Simulation summary

Task: estimate the r2SCAN+U result for Ba2YbWO6 (P-1).
Answer: unit cell volume (Z = 1) 147.4 Å³ and volume per atom 14.74 Å³

Task: estimate the PBEsol result for BaCN2 (C2/m).
Answer: unit cell volume 159.1 Å³ and number of formula units Z 2

Q: What does AM05 give for LiNbO3-type TaLiO3?
A: The unit cell volume (hexagonal axes) is 318.3 Å³ and the number of atoms in the cell is 30.

Task: estimate the LDA result for TlSe (Fm-3m, #225).
Answer: unit cell volume 202.0 Å³ and number of atoms in the cell 8

Q: What does HSE06 give for BiMgNaI6 (P312, #149)?
A: The unit cell volume (9 atoms) is 363.9 Å³ and the volume per atom is 40.43 Å³.

Q: What does r2SCAN+rVV10 give for SiAs4S8 (F-43m, #216)?
A: The unit cell volume is 1134 Å³ and the number of formula units Z is 4.

Q: What does r2SCAN give for AlGa3P3As (Pm, #6)?
A: The unit cell volume is 167.3 Å³ and the number of formula units Z is 1.

Task: estimate the EAM (force field) result for AlCuAg2 (P3m1, #156).
Answer: unit cell volume 63.31 Å³ and number of formula units Z 1